r²SCAN gives orthorhombic Cu$_{3}$Au$_{4}$Ga (Pmma, no. 51) an electrons per atom (filled shells, Cu 3d) of 9.8, a band centre from the Fermi level (filled shells, Cu 3d) of -2.59 eV, an electrons per atom (filled shells, Au 5d) of 9.7, a band centre from the Fermi level (filled shells, Au 5d) of -5.03 eV, an electrons per atom (filled shells, Ga 4s) of 1.4 and a band centre from the Fermi level (filled shells, Ga 4s) of -7.23 eV.